Mo12CoZn7Cd4O48 in C2, #5 by r2SCAN+U (remark: the magnetic order is undecided) => magnetic moment per atom 0.04 Bohr magnetons per atom
BaFe2Se4O12 in P2/c, #13 by r2SCAN+U => CBM effective mass 35.00 mₑ
Zn2SeTe in Cm by HSE06 hybrid DFT => calculated largest energy gap near the Fermi level 1.918 eV, calculated E_gap (HOMO-LUMO) 1.918 eV [experiment: ZnSe0.5Te0.5 (alloy, F-43m): band gap 2.12 eV]
In2BiAg2Au3 in Fmmm, #69 by HSE06 hybrid DFT => mean atomic volume 20.6 Å³ per atom
P-62m TaN(11-20) on Fm-3m Pt(100) by r2SCAN+rVV10 => closest atomic contact across the interface 2.00 Å
CaV2O6 in C2/m, (010) surface, ending in CaV2O6 over CaV2O6 by r2SCAN meta-GGA => outward displacement of the outermost V atoms relative to the slab centre -0.14 Å, outward displacement of the outermost Ca atoms relative to the slab centre 0.04 Å
AgYLaMg in P4mm, #99 by HSE06 hybrid DFT => N(E) within ~0.2 eV of EF 0.645 states/eV per atom, Fermi velocity averaged over the Fermi surface 4.092 10⁵ m/s
SnMn2PbO8 in Cmmm, #65, at 600 K by r2SCAN+U => 50% thermal conductivity accumulation frequency 91 1/cm, 90% thermal conductivity accumulation frequency 313 1/cm
CaMnSi2O6 in R-3, -3% uniaxial strain along [11-20], other dimensions held by rigid-ion Morse (force field) => min. optical phonon freq. at Γ (imag. as negative) 58.48 1/cm
CrAt3 in R-3, #148 by r2SCAN+rVV10 => CBM effective mass 2.10 mₑ
PuNpNa2N4 in P2/m, #10, at 300 K by r2SCAN meta-GGA => κL,a 3.2 W/(m·K), b-direction phonon thermal conductivity kph 8.7 W/(m·K), c-axis phonon thermal conductivity kph 7.3 W/(m·K)
(0 1 1)-oriented Mo2SnO8 surface in P2/c, #13 by r2SCAN meta-GGA => surface formation energy 0.35 J m⁻²
Sr4PdAu3 in Pmm2 by r2SCAN meta-GGA => N(E) within ~0.2 eV of EF 0.468 states/eV per atom
SnCuYSeS2 in Cmcm, #63, conduction-band electrons by r2SCAN with spin–orbit coupling (remark: The undoped crystal's own electrons and holes change the coefficient by 10 μV/K or more up to 10¹⁸ per cm³ at 900 K, and the second set's often at heavier doping and lower temperature too. Those values hang on the gap, and on giving electrons and holes the same relaxation time. r2SCAN usually makes a gap too narrow) => thermopower at 900 K for a doping level of 1e+18 cm⁻³ -656 uV/K, thermopower at 900 K for a doping level of 1e+19 cm⁻³ -485 uV/K, thermopower at 900 K for a doping level of 1e+20 cm⁻³ -288 uV/K, thermopower at 900 K for a doping level of 1e+21 cm⁻³ -111 uV/K
Al3Ca3SbSi2O14 in P321, #150 by r2SCAN meta-GGA => energy above the convex hull 3 meV/atom, E_coh 6.07 eV/atom, ρ_calc 3.66 g/cc, formation enthalpy with spin-orbit coupling -3.080 eV/atom
Ca3Cr2O7 in Cmc21 by r2SCAN+U => elastic tensor component C11 266 GPa, elastic tensor component C12 134 GPa, elastic tensor component C13 113 GPa, elastic tensor component C22 258 GPa, elastic tensor component C23 109 GPa, elastic tensor component C33 250 GPa